Calculated properties

CaIrRuSn2 (I-4m2) by DFT-HSE06 => lowest q = 0 optical phonon frequency ν_opt (minus sign if imaginary) 79.84 1/cm
WGa3 (Pmm2) by MACE-MPA-0 (machine-learned potential) => lowest q = 0 optical phonon frequency ν_opt (minus sign if imaginary) 70.44 1/cm
manganese thiogallate (I-4), (001) in-plane biaxial strain of +1.5% by DFT-r2SCAN => lowest q = 0 optical phonon frequency ν_opt (minus sign if imaginary) 106.6 1/cm
LaInSe2 (P21) by DFT-HSE06 => lowest q = 0 optical phonon frequency ν_opt (minus sign if imaginary) 24.89 1/cm